Hf2GeSi3 in C2 / PBEsol / conventional cell volume: 194.4 Å³ / number of atoms in the cell: 12
NiCuAl2 in Imm2 / MS-PBEl / unit cell volume (Z = 2): 102.7 Å³
ScCrO4 in I41/amd / r2SCAN / volume of the conventional unit cell: 278.0 Å³ / number of atoms in the cell: 24 / volume per atom: 11.58 Å³
tantalum diantimonide in C2/m / r2SCAN / conventional cell volume (Z = 4): 272.9 Å³ / volume per atom: 22.74 Å³